Simulation summary

r2SCAN0 predicts that beta-K2SO4 has a calculated direct gap Eg^dir of 8.63 eV.

DFT-HSE06 predicts that RbOH·H2O (Cmc21) has a calculated direct gap Eg^dir of 6.20 eV and a calculated band gap including spin-orbit coupling of 6.13 eV.

DFT-HSE06 predicts that BiMnSn2Te5 (P21) has a calculated direct gap Eg^dir of 0.42 eV.

GW (G0W0 from r2SCAN) gives cubic ordered Cd0.75Zn0.25Te (No. 215) a calculated direct gap Eg^dir of 1.89 eV, a Z_VBM of 0.78, a quasiparticle weight at the conduction band minimum of 0.80, a calculated band gap including spin-orbit coupling of 1.63 eV and a calculated direct gap Eg,dir with spin-orbit coupling included of 1.63 eV.